At the r²SCAN+rVV10 level, CuSO$_{4}$·3H$_{2}$O (space group Cc) shows an energy above hull of 0.0 meV/atom, a cohesive energy of 3.91 eV/atom and a density of 2.75 g/cm³. Measurements on it find a density of 2.66 g/cm³ (monoclinic). At the r²SCAN with HSE06 band edges level, Sb on Ge's site in GeSi3O8 (space group P3221) shows a zero phonon line (hole capture at charge 0) of 3.60 eV, a relaxation energy (hole capture at charge 0) of 1.70 eV, a mean phonon energy (hole capture at charge 0) of 68 meV, a classical barrier to nonradiative capture (hole capture at charge 0) of 0.53 eV, an emission peak if radiative (hole capture at charge 0) of 1.90 eV and an emission width at 300 K (hole capture at charge 0) of 0.86 eV. According to DFT (r2SCAN), the point defect Ir$_{Cu}$ in Cu$_{3}$AsS$_{4}$ (space group P$\bar{4}$3m) (sublattice concentration 1/12) has a mean distance from the doped site to its 4 nearest neighbours of 2.237 Å and a change in volume per atom of 1.201 %. At the r²SCAN+SOC level, the tantalum chromium gallium carbide TaCr$_{3}$Ga$_{2}$C$_{2}$ (space group P3m1) shows a magnetic anisotropy constant of -1.41 MJ/m³, a magnetic anisotropy energy of -0.29 meV per magnetic atom and a spin magnetisation of 0.17 T. According to r²SCAN+rVV10, the cesium potassium arsenide CsKAs (space group R$\bar{3}$m) has a theoretical band gap of 0.38 eV. At the r²SCAN+rVV10 level, RbAsSe$_{2}$ (space group C2/c) shows a hole mass (along b) of 1.1 m_e, a hole mass (at 5° from the normal to the ab plane) of 2.5 m_e and a hole mass (at 5° from a) of 18 m_e. According to hybrid DFT (HSE06), a (001) slab of LiSr$_{2}$NH$_{2}$ (space group Pnma) (outermost layer H (out of LiH), subsurface Li (out of LiH) and Sr, from the bulk band edges) has a surface ionization energy of 4.49 eV. According to r²SCAN+U, CoCrF6 (space group P-1) has a site moments (Co) of 3.14 μB and a site moments (Cr) of -2.32 μB. According to r²SCAN+SOC, palladium(IV) oxide (PdO$_{2}$) (space group R$\bar{3}$m) has a valence spin splitting of 0.00 meV, a valence spin splitting coefficient α of 0.00 eV Å, a conduction spin splitting of 0.00 meV and a conduction spin splitting coefficient α of 0.00 eV Å. According to r²SCAN+rVV10 with dielectric-dependent hybrid r²SCAN band edges, the cubic SiGe(110)/chalcopyrite MgGeP$_{2}$(110) heterojunction (remark: not checked against measurements) has a valence offset (film less substrate) of 1.32 eV. According to DFT (r2SCAN), the V-Au-Al compound V$_{6}$AuAl$_{5}$ (space group Immm) has a mean Bader basin volume (V) of 13.4 Å³, a mean Bader basin volume (Au) of 26.2 Å³ and a mean Bader basin volume (Al) of 14.1 Å³. According to r²SCAN+rVV10, the zinc beryllium telluride Zn$_{3}$BeTe$_{4}$ (space group P$\bar{4}$3m) has a mean linear thermal expansion (100 K) of 4.6 ppm/K, a mean linear thermal expansion (200 K) of 7.6 ppm/K, a mean linear thermal expansion (300 K) of 8.5 ppm/K, a mean linear thermal expansion (400 K) of 8.9 ppm/K, a mean linear thermal expansion (500 K) of 9.1 ppm/K and a mean linear thermal expansion (700 K) of 9.3 ppm/K. At the HSE06+SOC level, valence-band holes in lanthanum gallium oxide La$_{3}$GaO$_{6}$ (space group Cmc2$_{1}$) shows a Seebeck coefficient at 300 K (doping 1e+18 per cm³) of 698 μV/K, a Seebeck coefficient at 300 K (doping 1e+19 per cm³) of 499 μV/K, a Seebeck coefficient at 300 K (doping 1e+20 per cm³) of 301 μV/K and a Seebeck coefficient at 300 K (doping 1e+21 per cm³) of 109 μV/K. At the HISS level, CsSnH2Br (space group Cm) shows a bulk modulus of 10 GPa. At the r²SCAN+rVV10 level, Ba2Ag3InSb4 (space group P-4m2) shows a states at the Fermi level per eV per atom of its element (Ba 5d) of 0.13, a states at the Fermi level per eV per atom of its element (Ag 4d) of 0.035, a states at the Fermi level per eV per atom of its element (In 5s) of 0.23, a states at the Fermi level per eV per atom of its element (In 5p) of 0.18, a states at the Fermi level per eV per atom of its element (Sb 5s) of 0.039 and a states at the Fermi level per eV per atom of its element (Sb 5p) of 0.27. According to HSE06+D3, Cd4ZnSe5 (space group Cmc21) has a bulk modulus in HSE06 of 59 GPa, a shear modulus in HSE06 of 17 GPa, a Young's modulus in HSE06 of 47 GPa, a mean sound speed of 1.947 km/s and a shear modulus of the softest plane and direction of 14.4 GPa. At the hybrid DFT (HSE06) level, CdHg$_{3}$SSe$_{3}$ (space group Pm) shows a mean electron effective mass of 0.04 electron masses. According to hybrid DFT (HSE06), FePd5Cu2 (space group Fmm2) has a theoretical band gap of 0.00 eV. At the DFT (r2SCAN) level, the Mg-Ti-Zn-In compound MgTiZnIn (space group Pmmm) (remark: metallic, and in good metals electrons carry most of the heat) shows a bulk over shear modulus of 1.47, a longitudinal sound speed of 5.12 km/s, a transverse sound speed of 3.06 km/s, a mean sound speed of 3.39 km/s, a Debye temperature of 384 K and a minimum lattice thermal conductivity of 0.91 W/(m K). At the r²SCAN+U level, the manganese hafnium fluoride MnHfF$_{6}$ (space group R$\bar{3}$) shows a highest phonon frequency of 642 cm-1, a mean phonon frequency of 253 cm-1, a Debye temperature of the mean phonon frequency of 486 K, a widest phonon gap of 154 cm-1, a zero point energy of 47.1 meV/atom and an isochoric specific heat at 298 K of 0.492 J/(g K). According to DFT (r2SCAN), potassium hexafluorotechnetate(IV) (K$_{2}$TcF$_{6}$) (space group P$\bar{3}$m1) has a theoretical band gap of 2.81 eV. At the r²SCAN+U+rVV10 level, brannerite-type MgV2O6 (space group C2/m) shows a theoretical least direct gap of 2.95 eV. According to hybrid DFT (HSE06), C32H26F10N2O4 (space group P-1) has a theoretical band gap of 4.06 eV. According to DFT (r2SCAN), the point defect He$_{i}$ in trititanium tetranitride (Ti$_{3}$N$_{4}$) (space group C2/m) has a change of the cell's net moment with one He atom added of 0.00 μB. At the r²SCAN+rVV10 level, C$_{10}$H$_{12}$N$_{4}$O$_{3}$ (space group P2$_{1}$) shows a theoretical least direct gap of 3.23 eV. According to r²SCAN+rVV10 with HSE06 band edges, P42/mnm MoO2(100) on Fm-3m PbS(111) (remark: this method failed a lab check: a barrier's change between two metals on one substrate) has a hole barrier of -0.20 eV. At the LDA (VWN) level, the point defect Si$_{Sb}$ (site 1 of 2) in palladium indium antimonide Pd$_{12}$InSb$_{3}$ (space group P4/mmm) (sublattice concentration 1/6) shows a density of states within about 0.4 eV of the Fermi level of 0.417 states/eV per atom. At the DFT (r2SCAN) level, CoRh (space group P4/mmm) shows a net magnetic moment of 1.51 μB per atom. According to r²SCAN+rVV10, the 121Sb Mössbauer spectrum of AgSbTeSe (space group Cm) has an isomer shift against InSb (Sb) of -4.19 mm/s, a quadrupole coupling (Sb) of 5.77 mm/s and a field gradient Vzz (Sb) of -13.2 ×10²¹ V/m². At the r²SCAN+rVV10 level, Rb$_{2}$AsI$_{5}$ (space group I4mm) shows an energy above hull of 41 meV/atom, a cohesive energy of 2.44 eV/atom, a density of 4.09 g/cm³ and a formation energy with spin-orbit coupling of -0.926 eV/atom. According to DFT (r2SCAN), Ag6Zn5Sn (space group P2/m) has an absorption of a small sphere in water (400 to 700 nm) of 13 μm²/μm³ and an absorption of a small sphere in water (700 to 1350 nm) of 2.3 μm²/μm³. According to DFT (r2SCAN), MgCd7SSe7 (space group P3m1) (-1.5% biaxial strain in the (0001) plane) (remark: without LO-TO splitting) has a highest zone-center phonon frequency of 312 cm⁻¹.